First-principles data

r2SCAN gives NSc3Zn (No. 74) (anion: N) a hydrolysis energy (forming NH3) of -3.47 eV per H₂O.